DFT results

At the r2SCAN+U+rVV10 level, TlVSbI6 (P312) shows a calculated minimum direct energy gap of 2.03 eV and a calculated SOC-corrected band gap of 1.75 eV.
At the HSE06 level, KYMg4Se6 (P-3m1) shows a calculated minimum direct energy gap of 3.22 eV.
According to HSE06, Cs2K3CuAs2 (P63/mmc) has a calculated minimum direct energy gap of 1.04 eV and a calculated SOC-corrected band gap of 0.88 eV.
At the r²SCAN level, Ba2Ge (Fm-3m) shows a calculated minimum direct energy gap of 0.17 eV.
According to r2SCAN+rVV10, BaSb2Cl12 (P1) has a calculated minimum direct energy gap of 1.94 eV and a calculated SOC-corrected band gap of 1.78 eV.
According to HSE06, Mg2Sc3AlS8 (R-3m) has a calculated minimum direct energy gap of 2.56 eV.
According to HSE06, ordered SnAs0.5P0.5 (R3m) has a calculated minimum direct energy gap of 1.63 eV, a calculated SOC-corrected band gap of 0.96 eV and a calculated direct gap E_g,dir with spin-orbit coupling included of 1.58 eV.
At the HSE06 level, α-silver gallium oxide (R-3m) shows a calculated minimum direct energy gap of 3.47 eV. When AgGaO2 (β, Pna21) is measured, the band gap is 2.1 eV.
According to HSE06, BaAg2ZrBr8 (P-1) has a calculated minimum direct energy gap of 2.79 eV and a calculated SOC-corrected band gap of 2.70 eV.
According to HSE06, FeZr2S4 (Cm) has a calculated minimum direct energy gap of 0.79 eV.
At the HSE06 level, Cm2O2(CO3) (Cmcm) shows a calculated minimum direct energy gap of 5.24 eV and a calculated SOC-corrected band gap of 4.78 eV.
According to r²SCAN, BaAu3GaS4 (C2/m) has a calculated minimum direct energy gap of 1.73 eV.